Zn₅S₃TeSe in P1 by DFT-r2SCAN → conventional cell volume 217.9 Å³, number of atoms in the cell 10